DFT results

compound, symmetry, theory, result
Co2La2Mg3, C2/m, DFT (r2SCAN), field gradient Vzz (La) 2.96 ×10²¹ V/m²; field gradient's asymmetry (La) 0.94; quadrupole coupling size (La) 14.8 MHz; highest NQR line (La) 2.86 MHz; field gradient Vzz (Co) -2.62 ×10²¹ V/m²; field gradient's asymmetry (Co) 0.59
C7H12Ag3N3O6S, P-1, r²SCAN+rVV10, field gradient Vzz (S) 1.63 ×10²¹ V/m²; field gradient's asymmetry (S) 0.74; quadrupole coupling size (S) 2.73 MHz; highest NQR line (S) 1.48 MHz